When AgZn2AlS4 in I-42m is calculated with DFT-r2SCAN, the phonon-induced slope of Eg(T) at 300 K without thermal expansion is -0.40 meV/K, the electron-phonon zero-point renormalization of the band gap (fixed lattice) is -120 meV and the electron-phonon renormalization of the band gap at 300 K (fixed lattice) is -189 meV.